DFT results

Task: estimate the r2SCAN result for ordered Mg0.5Zn0.5SnAs2 [#82].
Answer: bulk modulus B0 57 GPa